formula  space group  theory  remark  E$_{mix}$ (ref. Hf$_{3}$Ti$_{2}$S$_{5}$Se$_{5}$ and Mo$_{3}$Ti$_{2}$S$_{5}$Se$_{5}$, both Cm) [meV per atom]
monoclinic Ti$_{2}$Mo$_{2}$HfS$_{5}$Se$_{5}$  Cm  r2SCAN+rVV10  doubtful: the cell and its end members may not have kept one structure  57.20